DFT results

Positive charge carriers (holes) in niobium ruthenium phosphide NbRuP (space group Pnma, orthorhombic) was studied in HSE06 with spin–orbit coupling, where its highest power factor over relaxation time (600 K) equals 0.0036 ×10¹⁰ W/(m K² s) and its highest power factor over relaxation time (900 K) equals 0.14 ×10¹⁰ W/(m K² s).
Within r2SCAN with spin–orbit coupling, electron carriers in barium bismuth phosphide Ba₆BiP₃ (space group P2₁/m, monoclinic) (remark: The undoped crystal's own electrons and holes change the coefficient by 10 μV/K or more up to 10¹⁸ per cm³ at 600 K and up to 10¹⁹ at 900 K, and the second set's often at heavier doping and lower temperature too. Those values, of which some even have their sign reversed, hang on the gap, and on giving electrons and holes the same relaxation time. r2SCAN usually makes a gap too narrow. HSE06 gives these bands a gap of 0.78 eV) is found to have a highest power factor over relaxation time (300 K) of 7.6 ×10¹⁰ W/(m K² s), a highest power factor over relaxation time (600 K) of 13 ×10¹⁰ W/(m K² s) and a highest power factor over relaxation time (900 K) of 14 ×10¹⁰ W/(m K² s).
Positive charge carriers (holes) in lithium gallium tungsten oxide LiGaW₂O₈ (space group P2/c, monoclinic) was studied in HSE06 with spin–orbit coupling, where its highest power factor over relaxation time (300 K) equals 18 ×10¹⁰ W/(m K² s) and its highest power factor over relaxation time (600 K) equals 21 ×10¹⁰ W/(m K² s).
Within HSE06 with spin–orbit coupling, electrons in Ba3Y4O9 (space group R32) is found to have a highest power factor over relaxation time (300 K) of 6.6 ×10¹⁰ W/(m K² s), a highest power factor over relaxation time (600 K) of 11 ×10¹⁰ W/(m K² s) and a highest power factor over relaxation time (900 K) of 13 ×10¹⁰ W/(m K² s).
Positive charge carriers (holes) in indium titanium oxide In₂TiO₅ (space group Pnma, orthorhombic) was studied in r2SCAN with spin–orbit coupling (remark: The holes are so heavy that they may hop rather than move in bands, which the calculation assumes), where its highest power factor over relaxation time (600 K) equals 20 ×10¹⁰ W/(m K² s).
Electron carriers in silver tantalum sulfide AgTaS₃ (space group Cmcm, orthorhombic) was studied in HSE06 with spin–orbit coupling, where its highest power factor over relaxation time (300 K) equals 3.0 ×10¹⁰ W/(m K² s), its highest power factor over relaxation time (600 K) equals 10 ×10¹⁰ W/(m K² s) and its highest power factor over relaxation time (900 K) equals 19 ×10¹⁰ W/(m K² s).
Positive charge carriers (holes) in Ni2In-type SrH₂ was studied in HSE06 with spin–orbit coupling, where its highest power factor over relaxation time (300 K) equals 4.9 ×10¹⁰ W/(m K² s), its highest power factor over relaxation time (600 K) equals 12 ×10¹⁰ W/(m K² s) and its highest power factor over relaxation time (900 K) equals 20 ×10¹⁰ W/(m K² s).
Within r2SCAN with spin–orbit coupling, positive charge carriers (holes) in orthorhombic MgSiO₃ perovskite is found to have a highest power factor over relaxation time (300 K) of 22 ×10¹⁰ W/(m K² s), a highest power factor over relaxation time (600 K) of 45 ×10¹⁰ W/(m K² s) and a highest power factor over relaxation time (900 K) of 53 ×10¹⁰ W/(m K² s).
Within r2SCAN with spin–orbit coupling, electrons in Si5O(PO4)6 (space group R-3) is found to have a highest power factor over relaxation time (300 K) of 3.1 ×10¹⁰ W/(m K² s), a highest power factor over relaxation time (600 K) of 8.5 ×10¹⁰ W/(m K² s) and a highest power factor over relaxation time (900 K) of 15 ×10¹⁰ W/(m K² s).
Within HSE06 with spin–orbit coupling, holes in Zr(H2PO4)(PO4)·2H2O (space group P21) (remark: The holes are so heavy that they may hop rather than move in bands, which the calculation assumes) is found to have a highest power factor over relaxation time (300 K) of 8.8 ×10¹⁰ W/(m K² s), a highest power factor over relaxation time (600 K) of 18 ×10¹⁰ W/(m K² s) and a highest power factor over relaxation time (900 K) of 21 ×10¹⁰ W/(m K² s).
Within r2SCAN with spin–orbit coupling, positive charge carriers (holes) in intermetallic PdGa (space group P2₁3, cubic) (remark: The undoped crystal's own electrons and holes change the coefficient by 10 μV/K or more up to 10²¹ per cm³ at 300 K, up to 10²¹ at 600 K and up to 10²¹ at 900 K, and the second set's often at heavier doping and lower temperature too. Those values hang on the overlap, and on giving electrons and holes the same relaxation time. HSE06 gives these bands no gap) is found to have a highest power factor over relaxation time (300 K) of 4.7 ×10¹⁰ W/(m K² s), a highest power factor over relaxation time (600 K) of 13 ×10¹⁰ W/(m K² s) and a highest power factor over relaxation time (900 K) of 20 ×10¹⁰ W/(m K² s).
Electron carriers in barium strontium molybdenum oxide Ba₃SrMo₄O₁₆ (space group P1, triclinic) was studied in HSE06 with spin–orbit coupling, where its highest power factor over relaxation time (300 K) equals 6.2 ×10¹⁰ W/(m K² s).
Holes in BaCa2Ti2H14 (space group I4/mmm) was studied in HSE06 with spin–orbit coupling, where its highest power factor over relaxation time (300 K) equals 8.8 ×10¹⁰ W/(m K² s), its highest power factor over relaxation time (600 K) equals 17 ×10¹⁰ W/(m K² s) and its highest power factor over relaxation time (900 K) equals 25 ×10¹⁰ W/(m K² s).
Electron carriers in strontium phosphide SrP₃ (space group C2/m, monoclinic) was studied in HSE06 with spin–orbit coupling, where its highest power factor over relaxation time (with a coefficient of at least 100 microvolt per K, 300 K) equals 7.4 ×10¹⁰ W/(m K² s).
Within HSE06 with spin–orbit coupling, positive charge carriers (holes) in cesium platinum fluoride Cs₂PtF₆ (space group P-3m1, trigonal) (remark: The holes are so heavy that they may hop rather than move in bands, which the calculation assumes) is found to have a highest power factor over relaxation time (300 K) of 0.25 ×10¹⁰ W/(m K² s), a highest power factor over relaxation time (600 K) of 0.13 ×10¹⁰ W/(m K² s) and a highest power factor over relaxation time (900 K) of 0.091 ×10¹⁰ W/(m K² s).
Electron carriers in LiC₅H₃O₂N₄·2H₂O (space group P1, triclinic) was studied in HSE06 with spin–orbit coupling, where its highest power factor over relaxation time (300 K) equals 6.8 ×10¹⁰ W/(m K² s), its highest power factor over relaxation time (600 K) equals 12 ×10¹⁰ W/(m K² s) and its highest power factor over relaxation time (900 K) equals 14 ×10¹⁰ W/(m K² s).